compound, space group, method, remark, total spin moment [μB/formula unit]
ThMgO₃, Pnma, r²SCAN, -, 0.00
Ga₂Zn₃Si₃N₈, P4̄, r2SCAN+rVV10, -, 0.00
Au₇Cu₄Ge, P4/mmm, r²SCAN, -, 0.00
RhFeHf₂, P4/mmm, WC, other calculations of this phase find no net moment, 0.71
HgBaSbH, P3m1, HSE, -, 0.00
CaAl2O4, P21, r²SCAN, -, 0.00
Ta₃Ba₄KS₁₂, P1, r2SCAN+rVV10, -, 0.00
Tl₃PS₄, Pnma, r2SCAN+rVV10, -, 0.00
Co₆NiRu, Pmm2, GGA-PBEsol, another spin order may be lower, 9.46
Hg₂Mn₂OF₆, Fd3̄m, PBE+U, -, 9.77
Zr3Si2, P4/mbm, GGA-PBEsol, -, 0.00
WCrI₆, R3, r2SCAN+rVV10, -, 6.0
TaNiNa₄O₆, C2, r2SCAN+U, the magnetic order is undecided, 0.00
Ni₄KTe₄, I4/mmm, r2SCAN+rVV10, -, 0.00
Zr₂CdO₅, Cmcm, HSE, -, 0.00
C₁₂H₂₄Cl₂CuMn₂N₄O₈, P1̄, r2SCAN+rVV10, -, 1.00